Computed values

r2SCAN+rVV10 run on Al2MoTe4 (P-1, no. 2) finished: volume of the unit cell = 1243 Å³, number of atoms in the cell = 42
r2SCAN+SOC run on MgHfPt4Zn2 (P4/mmm, no. 123) finished: volume of the unit cell (8 atoms) = 124.2 Å³
MS1 run on TaW2Mo5 (P42/mmc) finished: volume of the unit cell = 252.8 Å³, number of formula units Z = 2
DFT-r2SCAN run on Sn5TeS4 (Cmc2_1, no. 36) finished: volume of the unit cell (40 atoms) = 1110 Å³, volume per atom = 27.75 Å³
DFT-r2SCAN run on BaSrRhGe (R3m) finished: volume of the unit cell (hexagonal axes, Z = 3) = 423.0 Å³
DFT-r2SCAN run on V2Co21B6 (Fm-3m) finished: volume of the unit cell = 1114 Å³, number of formula units Z = 4
DFT-PBEsol run on Sn2GeSe3 (P3m1, no. 156) finished: volume of the unit cell = 148.3 Å³, number of atoms in the cell = 6
rSCAN run on Ta2Fe2BiSb (P-4m2, no. 115) finished: volume of the unit cell (6 atoms) = 106.6 Å³
r2SCANh run on Y7Ta3O18 (P-1) finished: volume of the unit cell (56 atoms) = 710.1 Å³
DFT-r2SCAN run on CeScS3 (Pnma, no. 62) finished: volume of the unit cell = 449.6 Å³, number of atoms in the cell = 20
rev-vdW-DF2 run on WTi2S6 (P-6m2) finished: volume of the unit cell = 171.1 Å³, number of formula units Z = 1
SevenNet-l3i5 (machine-learned potential) run on Hf4Al2CN (P-3m1, no. 164) finished: volume of the unit cell = 131.7 Å³, number of atoms in the cell = 8, volume per atom = 16.47 Å³
DFT-PBEsol run on Ca2InPO2 (I4/mmm, no. 139) finished: volume of the unit cell = 209.2 Å³, number of atoms in the cell = 12
PET-MAD-S 1.6 (machine-learned potential) run on PdAuSn8 (C222, no. 21) finished: volume of the unit cell (20 atoms) = 497.7 Å³
DFT-r2SCAN run on double perovskite strontium yttrium tantalate finished: volume of the unit cell (Z = 2) = 281.8 Å³
DFT-r2SCAN run on Co3Si (P6_3/mmc, no. 194) finished: volume of the unit cell (Z = 2) = 84.72 Å³, volume per atom = 10.59 Å³
DFT-PBEsol run on Li3Ca (Pm-3m, no. 221) finished: volume of the unit cell = 106.2 Å³, number of formula units Z = 1, volume per atom = 26.56 Å³
DFT-r2SCAN run on Tl3BS3 (P2_1/m, no. 11) finished: volume of the unit cell = 364.3 Å³, number of atoms in the cell = 14
DFT-PBE run on Cu3Mn2Sb4 (P6_3/mmc, no. 194) finished: volume of the unit cell = 332.6 Å³, number of atoms in the cell = 18, volume per atom = 18.48 Å³
DFT-r2SCAN run on Hf3Zr3NiTe2 (P-62m, no. 189) finished: volume of the unit cell (Z = 1) = 187.4 Å³
SevenNet-0 (machine-learned potential) run on strontium hexafluorogermanate (Fm-3m, no. 225) finished: volume of the unit cell = 609.7 Å³, number of atoms in the cell = 32
GFN1-xTB (tight binding) run on GaB4P5 (Cm, no. 8) finished: volume of the unit cell (20 atoms) = 277.0 Å³, volume per atom = 13.85 Å³
SevenNet-0 (machine-learned potential) run on Zr2PtNi3In2 (P-4m2, no. 115) (remark: doubtful: it relaxed to a cell whose proportions differ from the given one's by over 8%) finished: volume of the unit cell = 131.9 Å³, number of formula units Z = 1
DFT-PBEsol run on Cd4Te3Se (P-43m, no. 215) finished: volume of the unit cell (8 atoms) = 261.3 Å³
DFT-PBEsol run on CrPtAl (P6_3/mmc, no. 194) (remark: not the ground state) finished: volume of the unit cell = 86.05 Å³, number of atoms in the cell = 6, volume per atom = 14.34 Å³
GFN1-xTB (tight binding) run on Pb4TeSe3 (Pm-3m, no. 221) finished: volume of the unit cell (8 atoms) = 217.5 Å³, volume per atom = 27.19 Å³
r2SCAN+rVV10 run on Rb2RaO2 (P-3m1) finished: volume of the unit cell (5 atoms) = 124.4 Å³, volume per atom = 24.87 Å³
DFT (LDA) run on K2ZnZrSe4 (F-43m) finished: volume of the unit cell = 1337 Å³, number of formula units Z = 4
r2SCAN+rVV10 run on Sn2Sb2Te4S (P-3m1, no. 164) finished: volume of the unit cell = 275.2 Å³, number of atoms in the cell = 9, volume per atom = 30.58 Å³
PET-OMat-S (machine-learned potential) run on VWGe2Si2 (Cmmm, no. 65) finished: volume of the unit cell = 170.6 Å³, number of atoms in the cell = 12
DFT-r2SCAN run on LaHfRh (P4/nmm) finished: volume of the unit cell (6 atoms) = 145.7 Å³
DFT-r2SCAN run on Mo4N3 (Imm2, no. 44) finished: volume of the unit cell = 151.9 Å³, number of formula units Z = 2, volume per atom = 10.85 Å³